| Compound | Symmetry | Theory | Result |
|---|---|---|---|
| cubic double perovskite Sr2NiWO6 | - | DFT-PBEsol | conventional cell volume 482.9 Å³; number of formula units Z 4; volume per atom 12.07 Å³ |
| monoclinic InSb3STe5 | Cm | rVV10 | volume of the conventional unit cell (20 atoms) 648.5 Å³ |
| monoclinic Li3CrGe2 | C2/c | DFT-PBE | unit-cell volume (24 atoms) 363.6 Å³ |
| triclinic PdRuF7 | P-1 | r2SCAN+rVV10 | cell volume (Z = 1) 115.2 Å³ |